Simulation summary

At the PET-OMAD-S (machine-learned potential) level, InAu [P3m1] (remark: doubtful: it relaxed to a cell whose proportions differ from the given one's by over 8%) shows a unit-cell volume (12 atoms) of 250.6 Å³ and a volume per atom of 20.88 Å³.
At the r²SCAN+D3(BJ)-ATM level, NaK2RbBr4 [P2/m] shows a unit cell volume of 275.4 Å³, a number of atoms in the cell of 8 and a volume per atom of 34.42 Å³.
According to PBEsol, TiZr2Si3O12 [P2] has a conventional cell volume (Z = 1) of 286.4 Å³.
At the r2SCAN level, GaReO5 [Pnma] shows a unit-cell volume (28 atoms) of 604.2 Å³ and a volume per atom of 21.58 Å³.
According to r2SCAN, K2B4BiPO12 [P-1] has a unit cell volume (Z = 1) of 237.8 Å³.
According to revTPSS, CoB [Pnma] has a unit cell volume (8 atoms) of 60.08 Å³.
At the PBEsol level, Nb2AlLiO6 [Pmm2] shows a cell volume V (10 atoms) of 114.2 Å³.
According to MACE-MPA-0 (machine-learned potential), PdIn [P6/mmm] has a unit cell volume of 127.8 Å³ and a number of atoms in the cell of 6.
At the HSE06 level, MgCdSeS [Pca21] shows a volume of the unit cell of 410.7 Å³ and a number of formula units Z of 4.
At the rSCAN level, Ni2CoPtGe2Si2 [Pm] shows a unit cell volume (Z = 1) of 106.3 Å³.
According to PW91, Al3Pt2 [P-3m1] has a unit cell volume (5 atoms) of 82.32 Å³.
At the r²SCAN+D4 level, AlLaN2 [I-42d] shows a cell volume of 223.4 Å³, a number of formula units Z of 4 and a volume per atom of 13.96 Å³.
At the PET-MAD-S 1.6 (machine-learned potential) level, Au4CdCa3Ba3 [Cm] shows a unit cell volume (Z = 2) of 687.7 Å³ and a volume per atom of 31.26 Å³.
According to r²SCAN+U, Cr3ScLi4Si4O16 [P2] has a cell volume of 256.2 Å³ and a number of formula units Z of 1.
According to PBEsol, TiZrPb2O6 [P4/mmm] has a cell volume of 131.7 Å³, a number of atoms in the cell of 10 and a volume per atom of 13.17 Å³.
At the r²SCAN+rVV10 level, Hf2TlSe6 [Immm] shows a cell volume V (Z = 2) of 441.5 Å³.
At the r2SCAN level, Mo2InN3 [R-3m] shows a unit-cell volume (hexagonal axes, Z = 3) of 210.6 Å³.
According to PET-MAD-S 1.6 (machine-learned potential), AgZrGe [I4/mmm] has a volume of the conventional unit cell (12 atoms) of 221.0 Å³ and a volume per atom of 18.41 Å³.
According to r2SCAN, MoZnO4 [I-4] has a unit cell volume (Z = 2) of 294.0 Å³.
At the MACE-MPA-0 (machine-learned potential) level, ZrGeSi2O8 [P3] shows a unit cell volume (Z = 1) of 228.4 Å³.
According to r²SCAN+rVV10, InPbCsBr4 [I4mm] has a cell volume (14 atoms) of 584.4 Å³.
According to HSEsol, Al4NiTiRu2 [P4mm] has a conventional cell volume of 106.7 Å³ and a number of atoms in the cell of 8.
According to HSE06, CsO [Cmce] has a cell volume (16 atoms) of 424.3 Å³.
According to PET-OMAD-S (machine-learned potential), TiAgScSe4 [Imma] has a cell volume V of 643.3 Å³, a number of formula units Z of 4 and a volume per atom of 22.97 Å³.
At the PBEsol level, Al2AsSb [P-4m2] shows a volume of the conventional unit cell (4 atoms) of 103.6 Å³.
According to PBEsol, Al5P2As3 [R3m] has a unit cell volume (hexagonal axes, 30 atoms) of 655.7 Å³.
According to r2SCAN, SnSi3O8 [Cmmm] has a unit cell volume of 211.4 Å³, a number of formula units Z of 2 and a volume per atom of 8.810 Å³.
According to r2SCAN, Zn2ScGa3O8 [R-3m] has a unit-cell volume (hexagonal axes) of 449.7 Å³, a number of atoms in the cell of 42 and a volume per atom of 10.71 Å³.
At the r²SCAN+rVV10 level, Te3I [R-3m] shows a unit cell volume (hexagonal axes) of 826.3 Å³ and a number of atoms in the cell of 24.
At the PET-OMAD-S (machine-learned potential) level, SnCd3Te4 [Imma] shows a conventional cell volume (Z = 4) of 889.4 Å³ and a volume per atom of 27.79 Å³.
At the HSE06+D3 level, fcc Ar [Fm-3m] shows a volume of the unit cell of 171.1 Å³ and a number of atoms in the cell of 4.
According to r2SCAN, FeMnSi2Te2 [C2/m] has a volume of the unit cell of 236.4 Å³ and a number of formula units Z of 2.